| compound | symmetry | theory | result |
|---|---|---|---|
| tetragonal Cu₄TlS₃ | #123 | r²SCAN | conventional cell volume (Z = 1) 140.0 Å³ |
| tetragonal Al₅Ti₄Ir | #123 | GGA-PBEsol | unit cell volume (Z = 1) 154.3 Å³ |
| trigonal PtGe₄ | #152 | r²SCAN | unit cell volume (Z = 3) 270.2 Å³ |
| TiCrRh2 | Fm-3m | GGA-PBE | volume of the unit cell 232.8 Å³; number of formula units Z 4 |
| tetragonal Sn₂IrRhBa | #119 | PET-OMAD-S (machine-learned potential) | unit cell volume (10 atoms) 232.5 Å³ |
| monoclinic TiZrN₂O | #12 | r²SCAN | volume of the unit cell 243.6 Å³; number of atoms in the cell 20 |
| tetragonal Sn₂LaSb | #123 | r²SCAN | unit cell volume (Z = 1) 112.1 Å³ |
| orthorhombic Pt₂LaCaSi₄ | #38 | PET-OMat-S (machine-learned potential) | unit cell volume (Z = 2) 310.8 Å³ |